First-principles data

PET-OMat-S (machine-learned potential) gives Mn₃HgTe₄ (P1, triclinic) (-1.5% axial strain in the [010] direction) a highest phonon frequency at q = 0 for the cell used in the calculation of 181.4 cm⁻¹.